{"compound": "YCu3Al2", "space_group": "P6/mmm", "method": "DFT-LDA", "unit-cell volume [Å³]": 90.24, "number of atoms in the cell": 6}
{"compound": "Sc-Co-Al compound Sc2Co2Al", "space_group": "Cmmm, #65", "method": "DFT (r2SCAN)", "cell volume [Å³]": 165.5, "number of formula units Z": 2}
{"compound": "Mo-Pd compound MoPd3", "space_group": "Pmmn, #59", "method": "DFT-LDA", "cell volume [Å³]": 113.5, "number of formula units Z": 2}
{"compound": "zinc beryllium sulfide (Zn3BeS4)", "space_group": "I-42m, #121", "method": "r2SCAN+rVV10", "cell volume [Å³]": 287.4, "number of formula units Z": 2}
{"compound": "Ti-Nb-W-Al compound TiNbWAl", "space_group": "P4mm, #99", "method": "vdW-DF3-opt2", "conventional cell volume [Å³]": 65.19, "number of atoms in the cell": 4, "volume per atom [Å³]": 16.30}
{"compound": "cesium strontium manganese bromide (Cs2SrMnBr6)", "space_group": "Fm-3m, #225", "method": "DFT (r2SCAN)", "unit-cell volume (40 atoms) [Å³]": 1455, "volume per atom [Å³]": 36.37}
{"compound": "cubic Laves phase NaPt2", "method": "PET-OMat-S (machine-learned potential)", "conventional cell volume [Å³]": 435.5, "number of formula units Z": 8}
{"compound": "Mg2GeSiO6", "space_group": "Cc, #9", "method": "DFT (r2SCAN)", "unit-cell volume [Å³]": 451.2, "number of formula units Z": 4}